Simulation summary

[RPA@r2SCAN] MgHf2Ti in P4/mmm: energy of formation = 0.06 eV/atom
[r2SCAN+rVV10] Cu2InAlTe4 in I-42m, No. 121, at a temperature of 600 K: cubic forces at classical thermal displacements percent of harmonic = 30, four phonon percent of heat carrying phonons scattering = 29, tunnelling percent of conductivity = 3
[r2SCAN shifted to the HSE06 gap+SOC] Rb2Pb2Se2S in C2/m: refractive index at long wavelengths = 2.61, electronic permittivity = 6.80, refractive index at 589 nm = 3.01, birefringence at long wavelengths = 0.636, birefringence at 589 nm = 1.156, onset of direct absorption at 1 per μm = 1.52 eV
[r²SCAN] Ni7SiAs2P2 in I4/mmm, No. 139: plasma frequency = 4.25 eV, rms Fermi velocity = 5.08 ×10⁵ m/s, resistivity times mean free path = 15.2 ×10⁻¹⁶ Ω m², lowest plasma frequency = 1.12 eV, highest plasma frequency = 5.15 eV, resistivity times mean free path along best axis = 10.5 ×10⁻¹⁶ Ω m²
[r²SCAN] Cr2ZrS4 in C2/m: rms displacement at 298 K (S, a) = 0.083 Å, rms displacement at 298 K (S, b) = 0.081 Å, rms displacement at 298 K (S, c) = 0.081 Å
[AM05] Ga2PAs in Cm, No. 8: energy of formation = -0.35 eV/atom
[r2SCAN with HSE06 band edges] Ca3Ti2O7 in Cmc21, No. 36, Li_Ca, 8b site (0.19, 0.24, 0.08), under growth conditions most favorable to the defect: formation energy with Fermi level at valence band top (charge +1) = 0.90 eV, formation energy with Fermi level at valence band top (charge -1) = 2.88 eV
[r2SCAN+rVV10] (H3O)Ga(H5O2)F5·2H2O in Pc, No. 7: field gradient Vzz (Ga) = 3.99 ×10²¹ V/m², field gradient's asymmetry (Ga) = 0.18, quadrupole coupling size (Ga) = 16.5 MHz, highest NQR line (Ga) = 8.29 MHz